Simulation summary

Within RPBE against the same structure, α-quartz germanium oxide [P3121] (compare: structure) is found to have an energy in RPBE above the lower structure in its try's report of -83 meV per atom.